Computed values

At the DFT-r2SCAN level, hexagonal HfMn₆Sn₆ (P6/mmm, #191) shows a ΔE_f of -0.10 eV atom⁻¹. According to DFT-r2SCAN, tetragonal YFeSi (P4/nmm, #129) has a ΔE_f of -0.55 eV atom⁻¹.